Simulation summary

We ran LDA on Y4Cd2MgZnAs4O4 [I-42m] (remark: doubtful) and found that its mean electron mass is 1.07 m_e.
When MnPt3Zn [C2/c] is calculated with r²SCAN, the mean Bader basin volume (Mn) is 9.9 Å³, the mean Bader basin volume (Pt) is 17.8 Å³ and the mean Bader basin volume (Zn) is 10.3 Å³.
When ordered Ba0.5Ca0.5Ga2O4 [Imm2] is calculated with r²SCAN, the electron Frohlich coupling is 2.29, the electron polaron binding is 115 meV, the electron polaron mass is 0.58 m_e, the hole Frohlich coupling is 6.25 and the mean longitudinal polar phonon is 49 meV.
We ran r²SCAN on a (001)-oriented Rb2Li2GeO4 surface [P-1] (Rb-terminated, with O beneath) and found that its outer atoms move out from slab middle (Rb) is -0.04 Å.
We ran mBEEF on Sn5Te7 [P-3m1] and found that its density of states within about 0.4 eV of the Fermi level is 0.506 states/eV per atom.
We ran r²SCAN on Y2MnAuC [P4/mmm] and found that its electrons per atom (filled shells, Y 4d) is 2.1, its band centre from the Fermi level (filled shells, Y 4d) is -2.45 eV, its electrons per atom (filled shells, Mn 3d) is 5.5, its band centre from the Fermi level (filled shells, Mn 3d) is -2.88 eV, its electrons per atom (filled shells, Au 5d) is 9.6 and its band centre from the Fermi level (filled shells, Au 5d) is -4.76 eV.
We ran r2SCAN+rVV10 on a (320)-oriented Be2PoTe surface [Pna21] and found that its surface energy is 0.48 J/m2.
We ran r²SCAN on the 99Ru Mössbauer effect in VMnRuGa [F-43m] and found that its isomer shift against Ru metal (Ru) is -0.20 mm/s, its quadrupole coupling (Ru) is -0.15 mm/s, its field gradient Vzz (Ru) is -1.87 ×10²¹ V/m² and its field gradient's asymmetry (Ru) is 0.00.